First-principles data

SrBC2 in C2/m
functional: diffusion Monte Carlo on cohesion (with LDA's fixed nodes)
diffusion Monte Carlo cohesive energy: 5.99 eV atom⁻¹

Ca<sub>2</sub>ZnN<sub>2</sub> in #139
functional: diffusion Monte Carlo on cohesion (with LDA's fixed nodes)
diffusion Monte Carlo cohesive energy: 3.52 eV atom⁻¹

arsenolite (arsenic trioxide) in #227
functional: diffusion Monte Carlo on cohesion (with LDA's fixed nodes)
diffusion Monte Carlo cohesive energy: 4.10 eV atom⁻¹
measured: cohesive energy 4.1007 eV per atom (arsenolite, 0 K)

CaSbS<sub>2</sub>Br in #12
functional: diffusion Monte Carlo on cohesion (with LDA's fixed nodes)
diffusion Monte Carlo cohesive energy: 3.70 eV atom⁻¹